DFT results

1. Nb3K2O6 in P6_3/mcm: r2SCAN unit-cell volume 300.7 Å³, number of formula units Z 2
2. Cd4Hg2S3Te2Se in Cm: r2SCAN unit-cell volume (24 atoms) 701.7 Å³, volume per atom 29.24 Å³
3. Ir2Nb3Hf3 in Pmm2: r2SCAN+D3(BJ)-ATM+SOC unit-cell volume 142.8 Å³, number of atoms in the cell 8
4. Ru3LaSi2 in P6/mmm: PBEsol unit-cell volume (Z = 1) 98.03 Å³
5. Ti2Se3S in Cm: PBE+D3(BJ) unit-cell volume 239.3 Å³, number of atoms in the cell 12
6. stishovite (SiO2) in P4_2/mnm: PBEsol unit-cell volume (Z = 2) 47.73 Å³
7. Na2EuGeS4 in I-42m: r2SCAN unit-cell volume 379.4 Å³, number of atoms in the cell 16
8. GaSi2HS in R3m: r2SCAN+rVV10 unit-cell volume (hexagonal axes, 15 atoms) 290.2 Å³
9. SnCa2O4 in Pbam: r2SCAN unit-cell volume 183.7 Å³, number of formula units Z 2
10. anti-Ruddlesden-Popper Sr4Sb2O in I4/mmm: SevenNet-l3i5 (machine-learned potential) unit-cell volume 435.4 Å³, number of formula units Z 2
11. LiAgSe in F-43m: r2SCAN unit-cell volume (Z = 4) 241.3 Å³
12. BiLaO4 in C2/c: r2SCAN+D3(BJ)-ATM unit-cell volume (24 atoms) 354.0 Å³
13. GaZnMg in C2/m: r2SCAN unit-cell volume 209.5 Å³, number of formula units Z 4
14. In2Al2PBi3 in Pmm2: PBE unit-cell volume 261.0 Å³, number of formula units Z 1
15. RbCsHOCl in Cm: MACE-MPA-0 (machine-learned potential) (remark: doubtful) unit-cell volume 279.5 Å³, number of formula units Z 2
16. HfTaSi in P4/nmm: PET-OMAD-S (machine-learned potential) unit-cell volume 104.7 Å³, number of formula units Z 2
17. Al3Ga2InAs2P4 in P1: GFN1-xTB (tight binding) unit-cell volume (Z = 1) 269.8 Å³, volume per atom 22.48 Å³
18. SnCdTe2 in R-3m: MACE-MPA-0 (machine-learned potential) unit-cell volume (hexagonal axes) 368.7 Å³, number of formula units Z 3, volume per atom 30.72 Å³
19. anti-NiAs-type NbN: PBEsol unit-cell volume (Z = 2) 41.75 Å³
20. zinc blende SiGe in F-43m: PBEsol unit-cell volume 169.9 Å³, number of formula units Z 4
21. CaMg2Sb2 in P-3m1: r2SCAN unit-cell volume 142.6 Å³, number of formula units Z 1
22. Ni2MgO4 in Cm: r2SCAN+U unit-cell volume (84 atoms) 830.8 Å³
23. SnHfSe4 in P-3m1: PBE+D3(BJ) unit-cell volume (Z = 1) 150.2 Å³
24. Al4Be16Rh3Fe in P3m1: r2SCAN unit-cell volume 223.7 Å³, number of atoms in the cell 24
25. SnHfTe3S in Pm: PBE+D3(BJ) unit-cell volume 174.9 Å³, number of atoms in the cell 6
26. TaScB4 in P6/mmm: r2SCAN unit-cell volume 56.62 Å³, number of atoms in the cell 6
27. SnCuNi2 in Fm-3m: PBEsol unit-cell volume 205.1 Å³, number of atoms in the cell 16
28. Sn2Cd3ZnSr2Si2 in C2: r2SCAN unit-cell volume 490.5 Å³, number of formula units Z 2, volume per atom 24.52 Å³
29. SiSbTe3 in R-3: rVV10 unit-cell volume (hexagonal axes) 998.6 Å³, number of formula units Z 6
30. MnCuAs in Pmm2: PBEsol unit-cell volume (Z = 2) 81.95 Å³
31. vacancy-ordered double perovskite MnRb2Cl6 in Fm-3m: PBE unit-cell volume (Z = 4) 1043 Å³
32. NiAg6Cl12 in R-3: r2SCAN+U+rVV10 unit-cell volume (hexagonal axes, 57 atoms) 1268 Å³